vdW-DF-cx gives CuCdSe2O6 (P2_1/c, #14) a volume of the unit cell (40 atoms) of 562.0 Å³ and a volume per atom of 14.05 Å³. vdW-DF3-opt2 gives AuCuSc3 (P2/m, #10) a volume of the unit cell (Z = 2) of 205.0 Å³. GGA-PBEsol predicts that RhBaSi (P2_13, #198) has a volume of the unit cell of 283.6 Å³, a number of atoms in the cell of 12 and a volume per atom of 23.63 Å³. r2SCAN+rVV10 gives tellurium dioxide (P4_12_12, #92) a volume of the unit cell of 202.2 Å³ and a number of atoms in the cell of 12. GFN1-xTB (tight binding) predicts that titania (P3_221, #154) has a volume of the unit cell (Z = 3) of 153.2 Å³. r²SCAN gives Co2Pd2SbAs (P4mm) a volume of the unit cell of 89.13 Å³, a number of formula units Z of 1 and a volume per atom of 14.85 Å³. PBE+D3(BJ) gives zirconium(IV) sulfide (P-3m1, #164) a volume of the unit cell of 65.44 Å³, a number of formula units Z of 1 and a volume per atom of 21.81 Å³. SevenNet-l3i5 (machine-learned potential) gives Li5YF8 (I-4m2, #119) a volume of the unit cell of 292.9 Å³, a number of formula units Z of 2 and a volume per atom of 10.46 Å³.